When tetragonal Nb3Si is calculated with r²SCAN, the vibrational contribution to the entropy at 50 K is 6.8 J/(mol K), the vibrational contribution to the entropy at 100 K is 30.0 J/(mol K), the vibrational contribution to the entropy at 200 K is 76.4 J/(mol K), the vibrational contribution to the entropy at 298 K is 110.4 J/(mol K), the vibrational contribution to the entropy at 600 K is 176.0 J/(mol K) and the vibrational contribution to the entropy at 1000 K is 226.4 J/(mol K).
When Ni2ZnF6 in P42/mnm is calculated with r2SCAN+U, the vibrational contribution to the entropy at 50 K is 10.8 J/(mol K), the vibrational contribution to the entropy at 100 K is 47.7 J/(mol K), the vibrational contribution to the entropy at 200 K is 133.2 J/(mol K), the vibrational contribution to the entropy at 298 K is 203.4 J/(mol K), the vibrational contribution to the entropy at 600 K is 346.5 J/(mol K) and the vibrational contribution to the entropy at 1000 K is 458.1 J/(mol K).
We ran r2SCAN+U on kieserite-type MnSeO4·H2O and found that its vibrational contribution to the entropy at 50 K is 15.3 J/(mol K), its vibrational contribution to the entropy at 100 K is 47.7 J/(mol K), its vibrational contribution to the entropy at 200 K is 109.8 J/(mol K), its vibrational contribution to the entropy at 298 K is 161.1 J/(mol K), its vibrational contribution to the entropy at 600 K is 274.5 J/(mol K) and its vibrational contribution to the entropy at 1000 K is 372.6 J/(mol K).
When Ba2BiAlO6 in Fm-3m is calculated with r²SCAN, the vibrational contribution to the entropy at 50 K is 14 J/(mol K), the vibrational contribution to the entropy at 100 K is 59 J/(mol K), the vibrational contribution to the entropy at 200 K is 155 J/(mol K), the vibrational contribution to the entropy at 298 K is 231 J/(mol K), the vibrational contribution to the entropy at 600 K is 389 J/(mol K) and the vibrational contribution to the entropy at 1000 K is 512 J/(mol K).
When SrAgAs in P-62m is calculated with r²SCAN, the vibrational contribution to the entropy at 50 K is 21.6 J/(mol K), the vibrational contribution to the entropy at 100 K is 56.1 J/(mol K), the vibrational contribution to the entropy at 200 K is 102.3 J/(mol K), the vibrational contribution to the entropy at 298 K is 131.1 J/(mol K), the vibrational contribution to the entropy at 600 K is 182.7 J/(mol K) and the vibrational contribution to the entropy at 1000 K is 220.8 J/(mol K).
We ran r²SCAN on Ga7S10 in R32 and found that its vibrational contribution to the entropy at 50 K is 49 J/(mol K), its vibrational contribution to the entropy at 100 K is 151 J/(mol K), its vibrational contribution to the entropy at 200 K is 340 J/(mol K), its vibrational contribution to the entropy at 298 K is 483 J/(mol K), its vibrational contribution to the entropy at 600 K is 760 J/(mol K) and its vibrational contribution to the entropy at 1000 K is 972 J/(mol K).
When NbP in P-6m2 is calculated with r²SCAN, the vibrational contribution to the entropy at 50 K is 1.4 J/(mol K), the vibrational contribution to the entropy at 100 K is 8.4 J/(mol K), the vibrational contribution to the entropy at 200 K is 27.6 J/(mol K), the vibrational contribution to the entropy at 298 K is 43.4 J/(mol K), the vibrational contribution to the entropy at 600 K is 75.6 J/(mol K) and the vibrational contribution to the entropy at 1000 K is 100.4 J/(mol K).
When AlSr2O4 in I4/mmm is calculated with r²SCAN, the vibrational contribution to the entropy at 50 K is 7.7 J/(mol K), the vibrational contribution to the entropy at 100 K is 35.0 J/(mol K), the vibrational contribution to the entropy at 200 K is 98.0 J/(mol K), the vibrational contribution to the entropy at 298 K is 151.2 J/(mol K), the vibrational contribution to the entropy at 600 K is 260.4 J/(mol K) and the vibrational contribution to the entropy at 1000 K is 346.5 J/(mol K).
We ran r2SCAN+rVV10 on SmKS2 in R-3m and found that its vibrational contribution to the entropy at 50 K is 13.2 J/(mol K), its vibrational contribution to the entropy at 100 K is 44.4 J/(mol K), its vibrational contribution to the entropy at 200 K is 97.2 J/(mol K), its vibrational contribution to the entropy at 298 K is 133.6 J/(mol K), its vibrational contribution to the entropy at 600 K is 200.8 J/(mol K) and its vibrational contribution to the entropy at 1000 K is 251.6 J/(mol K).
When ScGdSi in I4/mmm is calculated with r²SCAN, the vibrational contribution to the entropy at 50 K is 9.9 J/(mol K), the vibrational contribution to the entropy at 100 K is 33.0 J/(mol K), the vibrational contribution to the entropy at 200 K is 72.3 J/(mol K), the vibrational contribution to the entropy at 298 K is 99.3 J/(mol K), the vibrational contribution to the entropy at 600 K is 150.0 J/(mol K) and the vibrational contribution to the entropy at 1000 K is 187.8 J/(mol K).
When V6BaO11 in Cmcm is calculated with r2SCAN+U, the vibrational contribution to the entropy at 50 K is 14 J/(mol K), the vibrational contribution to the entropy at 100 K is 63 J/(mol K), the vibrational contribution to the entropy at 200 K is 193 J/(mol K), the vibrational contribution to the entropy at 298 K is 315 J/(mol K), the vibrational contribution to the entropy at 600 K is 585 J/(mol K) and the vibrational contribution to the entropy at 1000 K is 805 J/(mol K).
We ran r²SCAN on BGGS (BaGa2GeS6) in P1 and found that its vibrational contribution to the entropy at 50 K is 43 J/(mol K), its vibrational contribution to the entropy at 100 K is 113 J/(mol K), its vibrational contribution to the entropy at 200 K is 229 J/(mol K), its vibrational contribution to the entropy at 298 K is 313 J/(mol K), its vibrational contribution to the entropy at 600 K is 478 J/(mol K) and its vibrational contribution to the entropy at 1000 K is 603 J/(mol K).
When Sr3Cu2Fe2O5S2 in I4/mmm is calculated with r²SCAN, the vibrational contribution to the entropy at 50 K is 39 J/(mol K), the vibrational contribution to the entropy at 100 K is 125 J/(mol K), the vibrational contribution to the entropy at 200 K is 277 J/(mol K), the vibrational contribution to the entropy at 298 K is 391 J/(mol K), the vibrational contribution to the entropy at 600 K is 616 J/(mol K) and the vibrational contribution to the entropy at 1000 K is 791 J/(mol K).
When RbScO2 in R-3m is calculated with r²SCAN, the vibrational contribution to the entropy at 50 K is 6.4 J/(mol K), the vibrational contribution to the entropy at 100 K is 24.0 J/(mol K), the vibrational contribution to the entropy at 200 K is 62.0 J/(mol K), the vibrational contribution to the entropy at 298 K is 92.8 J/(mol K), the vibrational contribution to the entropy at 600 K is 156.0 J/(mol K) and the vibrational contribution to the entropy at 1000 K is 205.6 J/(mol K).
We ran r2SCAN+rVV10 on C4H4ON2S in P-1 and found that its vibrational contribution to the entropy at 50 K is 19 J/(mol K), its vibrational contribution to the entropy at 100 K is 48 J/(mol K), its vibrational contribution to the entropy at 200 K is 96 J/(mol K), its vibrational contribution to the entropy at 298 K is 137 J/(mol K), its vibrational contribution to the entropy at 600 K is 246 J/(mol K) and its vibrational contribution to the entropy at 1000 K is 356 J/(mol K).
When ZrPO4 in Cm is calculated with r²SCAN, the vibrational contribution to the entropy at 50 K is 5.4 J/(mol K), the vibrational contribution to the entropy at 100 K is 23.4 J/(mol K), the vibrational contribution to the entropy at 200 K is 64.8 J/(mol K), the vibrational contribution to the entropy at 298 K is 101.4 J/(mol K), the vibrational contribution to the entropy at 600 K is 184.2 J/(mol K) and the vibrational contribution to the entropy at 1000 K is 254.4 J/(mol K).
We ran r²SCAN on Al4Pt13Y6 in Im-3m and found that its vibrational contribution to the entropy at 50 K is 113 J/(mol K), its vibrational contribution to the entropy at 100 K is 329 J/(mol K), its vibrational contribution to the entropy at 200 K is 651 J/(mol K), its vibrational contribution to the entropy at 298 K is 865 J/(mol K), its vibrational contribution to the entropy at 600 K is 1254 J/(mol K) and its vibrational contribution to the entropy at 1000 K is 1543 J/(mol K).
We ran r²SCAN on Sr3SeO6 in P21/c and found that its vibrational contribution to the entropy at 50 K is 20 J/(mol K), its vibrational contribution to the entropy at 100 K is 66 J/(mol K), its vibrational contribution to the entropy at 200 K is 154 J/(mol K), its vibrational contribution to the entropy at 298 K is 226 J/(mol K), its vibrational contribution to the entropy at 600 K is 379 J/(mol K) and its vibrational contribution to the entropy at 1000 K is 501 J/(mol K).
We ran r²SCAN on Ca3Ru2O7 in Cmc21 and found that its vibrational contribution to the entropy at 50 K is 10 J/(mol K), its vibrational contribution to the entropy at 100 K is 49 J/(mol K), its vibrational contribution to the entropy at 200 K is 150 J/(mol K), its vibrational contribution to the entropy at 298 K is 238 J/(mol K), its vibrational contribution to the entropy at 600 K is 424 J/(mol K) and its vibrational contribution to the entropy at 1000 K is 571 J/(mol K).
We ran r²SCAN on KCrSe2 in R-3m and found that its vibrational contribution to the entropy at 50 K is 12.8 J/(mol K), its vibrational contribution to the entropy at 100 K is 46.0 J/(mol K), its vibrational contribution to the entropy at 200 K is 100.8 J/(mol K), its vibrational contribution to the entropy at 298 K is 137.6 J/(mol K), its vibrational contribution to the entropy at 600 K is 205.6 J/(mol K) and its vibrational contribution to the entropy at 1000 K is 256.0 J/(mol K).
When hafnium oxide phosphate (Hf2O(PO4)2) in Cmce is calculated with r²SCAN, the vibrational contribution to the entropy at 50 K is 13 J/(mol K), the vibrational contribution to the entropy at 100 K is 53 J/(mol K), the vibrational contribution to the entropy at 200 K is 144 J/(mol K), the vibrational contribution to the entropy at 298 K is 221 J/(mol K), the vibrational contribution to the entropy at 600 K is 396 J/(mol K) and the vibrational contribution to the entropy at 1000 K is 547 J/(mol K).
When Ni2O5S in C2/m is calculated with r2SCAN+U, the vibrational contribution to the entropy at 50 K is 11.2 J/(mol K), the vibrational contribution to the entropy at 100 K is 40.8 J/(mol K), the vibrational contribution to the entropy at 200 K is 99.2 J/(mol K), the vibrational contribution to the entropy at 298 K is 147.2 J/(mol K), the vibrational contribution to the entropy at 600 K is 257.6 J/(mol K) and the vibrational contribution to the entropy at 1000 K is 350.4 J/(mol K).
When AlScLa2S6 in P21/c is calculated with r²SCAN, the vibrational contribution to the entropy at 50 K is 27 J/(mol K), the vibrational contribution to the entropy at 100 K is 89 J/(mol K), the vibrational contribution to the entropy at 200 K is 208 J/(mol K), the vibrational contribution to the entropy at 298 K is 295 J/(mol K), the vibrational contribution to the entropy at 600 K is 461 J/(mol K) and the vibrational contribution to the entropy at 1000 K is 586 J/(mol K).
We ran r2SCAN+U on vanadium dioxide(M1) (VO2) and found that its vibrational contribution to the entropy at 50 K is 1.5 J/(mol K), its vibrational contribution to the entropy at 100 K is 8.7 J/(mol K), its vibrational contribution to the entropy at 200 K is 29.4 J/(mol K), its vibrational contribution to the entropy at 298 K is 49.2 J/(mol K), its vibrational contribution to the entropy at 600 K is 93.6 J/(mol K) and its vibrational contribution to the entropy at 1000 K is 129.9 J/(mol K). Experiment gives VO2 (P21/c) a standard entropy of 12.37 cal/(mol K) (monoclinic, 298 K).
When MgAg2F8 in P21/c is calculated with r²SCAN, the vibrational contribution to the entropy at 50 K is 29 J/(mol K), the vibrational contribution to the entropy at 100 K is 86 J/(mol K), the vibrational contribution to the entropy at 200 K is 194 J/(mol K), the vibrational contribution to the entropy at 298 K is 277 J/(mol K), the vibrational contribution to the entropy at 600 K is 450 J/(mol K) and the vibrational contribution to the entropy at 1000 K is 586 J/(mol K).
When indium arsenate (InAsO4) in I41/amd is calculated with r²SCAN, the vibrational contribution to the entropy at 50 K is 7.2 J/(mol K), the vibrational contribution to the entropy at 100 K is 30.0 J/(mol K), the vibrational contribution to the entropy at 200 K is 79.2 J/(mol K), the vibrational contribution to the entropy at 298 K is 118.8 J/(mol K), the vibrational contribution to the entropy at 600 K is 205.8 J/(mol K) and the vibrational contribution to the entropy at 1000 K is 277.8 J/(mol K).
When ZnNdSbO in P4/nmm is calculated with r²SCAN, the vibrational contribution to the entropy at 50 K is 20.4 J/(mol K), the vibrational contribution to the entropy at 100 K is 54.0 J/(mol K), the vibrational contribution to the entropy at 200 K is 104.8 J/(mol K), the vibrational contribution to the entropy at 298 K is 140.0 J/(mol K), the vibrational contribution to the entropy at 600 K is 206.4 J/(mol K) and the vibrational contribution to the entropy at 1000 K is 256.8 J/(mol K).
We ran r²SCAN on Cu2AgSbSe4 in I-42m and found that its vibrational contribution to the entropy at 50 K is 62.4 J/(mol K), its vibrational contribution to the entropy at 100 K is 144.8 J/(mol K), its vibrational contribution to the entropy at 200 K is 262.4 J/(mol K), its vibrational contribution to the entropy at 298 K is 337.6 J/(mol K), its vibrational contribution to the entropy at 600 K is 474.4 J/(mol K) and its vibrational contribution to the entropy at 1000 K is 575.2 J/(mol K).
We ran r²SCAN on Cu2Sb-type manganese aluminum germanide (MnAlGe) in P4/nmm and found that its vibrational contribution to the entropy at 50 K is 3.9 J/(mol K), its vibrational contribution to the entropy at 100 K is 19.8 J/(mol K), its vibrational contribution to the entropy at 200 K is 54.6 J/(mol K), its vibrational contribution to the entropy at 298 K is 80.4 J/(mol K), its vibrational contribution to the entropy at 600 K is 129.9 J/(mol K) and its vibrational contribution to the entropy at 1000 K is 167.7 J/(mol K).
When D023-Ga3Zr is calculated with r²SCAN, the vibrational contribution to the entropy at 50 K is 12.8 J/(mol K), the vibrational contribution to the entropy at 100 K is 46.8 J/(mol K), the vibrational contribution to the entropy at 200 K is 102.4 J/(mol K), the vibrational contribution to the entropy at 298 K is 139.6 J/(mol K), the vibrational contribution to the entropy at 600 K is 207.2 J/(mol K) and the vibrational contribution to the entropy at 1000 K is 258.0 J/(mol K).
We ran r2SCAN+rVV10 on In2Rb2As2O in C2/m and found that its vibrational contribution to the entropy at 50 K is 45.5 J/(mol K), its vibrational contribution to the entropy at 100 K is 117.6 J/(mol K), its vibrational contribution to the entropy at 200 K is 217.7 J/(mol K), its vibrational contribution to the entropy at 298 K is 282.1 J/(mol K), its vibrational contribution to the entropy at 600 K is 400.4 J/(mol K) and its vibrational contribution to the entropy at 1000 K is 488.6 J/(mol K).
When Sc4Te5Se in C2/m is calculated with r2SCAN+rVV10, the vibrational contribution to the entropy at 50 K is 55 J/(mol K), the vibrational contribution to the entropy at 100 K is 153 J/(mol K), the vibrational contribution to the entropy at 200 K is 297 J/(mol K), the vibrational contribution to the entropy at 298 K is 391 J/(mol K), the vibrational contribution to the entropy at 600 K is 562 J/(mol K) and the vibrational contribution to the entropy at 1000 K is 688 J/(mol K).